{"compound": "orthorhombic RbMnTi2O6", "space_group": "Immm", "method": "r2SCAN meta-GGA", "mass density [g cm⁻³]": 3.94, "formation energy with respect to competing phases [meV/atom]": 43, "crystal binding energy relative to isolated atoms [eV/atom]": 5.84}
{"compound": "Zn2Al2O5", "space_group": "P21", "method": "r2SCAN meta-GGA", "mass density [g cm⁻³]": 3.97, "crystal binding energy relative to isolated atoms [eV/atom]": 5.22}
{"compound": "orthorhombic LiMgN", "space_group": "Pnma", "lab value": "LiMgN (antifluorite type): density 2.41 g/cm³", "method": "r2SCAN meta-GGA", "mass density [g cm⁻³]": 2.43, "formation energy with respect to competing phases [meV/atom]": -63, "crystal binding energy relative to isolated atoms [eV/atom]": 3.47}
{"compound": "triclinic CoMnF6", "space_group": "P-1", "method": "r²SCAN+U", "mass density [g cm⁻³]": 4.02}